DFT results

HSE06 run on TiZn [P4/mmm] finished: N(E) within ~0.4 eV of EF = 0.407 states/eV per atom, DOS spin polarization near EF = 9.95 %, largest single-site spin moment (m_max) = 0.873 μB
HSE06 run on m-hafnium(IV) oxide, magnesium–lutetium complex (Mg_Hf–Lu_Hf) (remark: the host may rearrange around Lu_Hf–Mg_Hf(+1); the host may rearrange around Lu_Hf–Mg_Hf(0)) finished: charge-state transition level (+/0) referenced to the VBM = 0.35 eV, donor ionization energy (+/0) = 5.34 eV